First-principles data

According to r2SCAN, YIrAl (Pbcm) has a conventional cell volume of 235.1 Å³, a number of formula units Z of 4 and a volume per atom of 19.59 Å³. At the r²SCAN+rVV10 level, Y3Cu4Ge4 (Immm) shows a conventional cell volume of 394.0 Å³ and a number of atoms in the cell of 22.